Calculated properties

formula  symmetry  theory  result
Co<sub>6</sub>Zr<sub>5</sub>Mg  Immm  r²SCAN  elastic constant (C44) 71.2 GPa; elastic constant (C55) 78.1 GPa; elastic constant (C66) 70.9 GPa
SnAl<sub>2</sub>Mg<sub>5</sub>  I4/mcm  r²SCAN  elastic constant (C11) 71.9 GPa; elastic constant (C12) 35.7 GPa; elastic constant (C13) 37.5 GPa; elastic constant (C33) 48.5 GPa; elastic constant (C44) 10.2 GPa; elastic constant (C66) 5.1 GPa
RhNiCaO<sub>4</sub>  C2/c  r²SCAN+U  elastic constant (C44) 67.7 GPa; elastic constant (C55) 61.6 GPa; elastic constant (C66) 54.7 GPa; elastic constant (C15) 11.4 GPa; elastic constant (C25) -2.5 GPa; elastic constant (C35) 15.8 GPa
Cu<sub>2</sub>RhSr  R-3m  r²SCAN  elastic constant (C11) 182 GPa; elastic constant (C12) 81.1 GPa; elastic constant (C13) 21.4 GPa; elastic constant (C33) 106 GPa; elastic constant (C44) 12.3 GPa; elastic constant (C14) 9.7 GPa
GaCuSrF<sub>6</sub>  C2  r²SCAN  elastic constant (C11) 115 GPa; elastic constant (C12) 56.8 GPa; elastic constant (C13) 54.2 GPa; elastic constant (C22) 70.0 GPa; elastic constant (C23) 39.8 GPa; elastic constant (C33) 70.1 GPa
C<sub>2</sub>H<sub>7</sub>GdO<sub>8</sub>S  P-1  r²SCAN+rVV10  elastic constant (C45) -0.8 GPa; elastic constant (C46) 4.9 GPa; elastic constant (C56) 1.6 GPa
SrRh2Sb2  C2/m  r²SCAN  elastic constant (C46) -3.1 GPa
VMnLa<sub>2</sub>S<sub>6</sub>  P2<sub>1</sub>/c  r²SCAN  elastic constant (C44) 50.1 GPa; elastic constant (C55) 37.3 GPa; elastic constant (C66) 16.3 GPa; elastic constant (C15) -1.6 GPa; elastic constant (C25) 0.3 GPa; elastic constant (C35) -3.6 GPa
Sc<sub>2</sub>SrF<sub>8</sub>  C2/m  r²SCAN  elastic constant (C46) -15.1 GPa
Cu<sub>2</sub>YLaO<sub>2</sub>Se<sub>2</sub>  P4mm  r²SCAN  elastic constant (C11) 178 GPa; elastic constant (C12) 48.2 GPa; elastic constant (C13) 58.2 GPa; elastic constant (C33) 106 GPa; elastic constant (C44) 18.6 GPa; elastic constant (C66) 45.5 GPa
SnMg<sub>3</sub>SrN<sub>4</sub>  Cm  r²SCAN  elastic constant (C11) 163 GPa; elastic constant (C12) 58.2 GPa; elastic constant (C13) 94.1 GPa; elastic constant (C22) 218 GPa; elastic constant (C23) 59.0 GPa; elastic constant (C33) 158 GPa
VRbP<sub>2</sub>S<sub>7</sub>  C2  r²SCAN+rVV10  elastic constant (C44) 6.1 GPa; elastic constant (C55) 10.0 GPa; elastic constant (C66) 21.6 GPa; elastic constant (C15) 3.5 GPa; elastic constant (C25) -3.4 GPa; elastic constant (C35) 0.3 GPa
Rh<sub>2</sub>TiZr  Cmcm  r²SCAN  elastic constant (C11) 217 GPa; elastic constant (C12) 137 GPa; elastic constant (C13) 171 GPa; elastic constant (C22) 258 GPa; elastic constant (C23) 159 GPa; elastic constant (C33) 265 GPa
IrScO<sub>4</sub>  P2<sub>1</sub>/c  r²SCAN  elastic constant (C46) 11.9 GPa
stannite-type SnHgCu<sub>2</sub>Te<sub>4</sub>  -  r²SCAN+rVV10  elastic constant (C11) 68.2 GPa; elastic constant (C12) 43.0 GPa; elastic constant (C13) 43.9 GPa; elastic constant (C33) 68.8 GPa; elastic constant (C44) 28.2 GPa; elastic constant (C66) 28.0 GPa
ErCo4B4  P42/nmc  r²SCAN  elastic constant (C11) 444 GPa; elastic constant (C12) 158 GPa; elastic constant (C13) 117 GPa; elastic constant (C33) 491 GPa; elastic constant (C44) 75.0 GPa; elastic constant (C66) 153 GPa
In<sub>4</sub>Rh<sub>2</sub>SrBa  Amm2  r²SCAN  elastic constant (C11) 94.2 GPa; elastic constant (C12) 69.4 GPa; elastic constant (C13) 30.2 GPa; elastic constant (C22) 94.9 GPa; elastic constant (C23) 31.9 GPa; elastic constant (C33) 52.9 GPa
Y<sub>6</sub>CSe<sub>3</sub>S<sub>2</sub>  C2/m  r²SCAN  elastic constant (C11) 165 GPa; elastic constant (C12) 45.0 GPa; elastic constant (C13) 60.7 GPa; elastic constant (C22) 165 GPa; elastic constant (C23) 59.7 GPa; elastic constant (C33) 152 GPa
Pt<sub>12</sub>Cr<sub>3</sub>Ta  P4/mmm  r²SCAN  elastic constant (C11) 346 GPa; elastic constant (C12) 194 GPa; elastic constant (C13) 197 GPa; elastic constant (C33) 342 GPa; elastic constant (C44) 113 GPa; elastic constant (C66) 118 GPa
TiAl<sub>2</sub>Ca<sub>3</sub>O<sub>8</sub>  P2<sub>1</sub>  r²SCAN  elastic constant (C11) 312 GPa; elastic constant (C12) 79.1 GPa; elastic constant (C13) 127 GPa; elastic constant (C22) 298 GPa; elastic constant (C23) 98.4 GPa; elastic constant (C33) 253 GPa
SnZnMgSe<sub>4</sub>  I-4  r²SCAN+rVV10  elastic constant (C16) 1.1 GPa
InAu<sub>3</sub>Mg  Cm  r²SCAN  elastic constant (C11) 134 GPa; elastic constant (C12) 83.8 GPa; elastic constant (C13) 78.7 GPa; elastic constant (C22) 124 GPa; elastic constant (C23) 98.3 GPa; elastic constant (C33) 119 GPa
NiZr2S4  Cm  r²SCAN  elastic constant (C11) 118 GPa; elastic constant (C12) 49.7 GPa; elastic constant (C13) 48.6 GPa; elastic constant (C22) 177 GPa; elastic constant (C23) 33.6 GPa; elastic constant (C33) 148 GPa
SnMn<sub>5</sub>O<sub>12</sub>  C2/m  r²SCAN+U+rVV10  elastic constant (C44) 14.6 GPa; elastic constant (C55) 14.7 GPa; elastic constant (C66) 144 GPa; elastic constant (C15) 6.1 GPa; elastic constant (C25) -6.1 GPa; elastic constant (C35) 0.0 GPa